Simulation summary

Compound; Symmetry; Case; Method; Result
zavaritskite (BiOF); -; holes in the valence band; r²SCAN + SOC; "S (600 K, doping 1e+18 cm⁻³) 759 uV/K; S (600 K, doping 1e+19 cm⁻³) 561 uV/K; S (600 K, doping 1e+20 cm⁻³) 363 uV/K; S (600 K, doping 1e+21 cm⁻³) 173 uV/K"
V2InO5; Cmcm; -; r²SCAN+U; "V–O nearest-neighbor distance 1.86 Å; In–O nearest-neighbor distance 2.08 Å"
Sr2ScGe; I4/mmm; -; DFT (r2SCAN); cohesive energy 3.37 eV atom⁻¹
GaNb3Si; Cmmm; (311) slab; DFT (r2SCAN); surface energy per unit area 2.31 J m-2
C20H34N6NiO4; P-1; -; r²SCAN+rVV10; magnetic moment 0.03 μB/atom
6H-SiC; P6_3mc; holes in the valence band; PBEsol on HSE06 bands + SOC; "drift mobility along the a axis at room temperature 140 cm²/(V s); c-axis drift mobility (300 K) 110 cm²/(V s)"
SnAuLa3S7; P6_3; -; DFT (r2SCAN); maximum polar-mode LO frequency ω_LO 396 cm-1
Ni2TcB2; C2/m; -; hybrid DFT (HSE06); "bulk modulus calculated with the HSE06 hybrid functional 290 GPa; shear modulus (HSE06) 132 GPa; Young's modulus calculated with HSE06 345 GPa"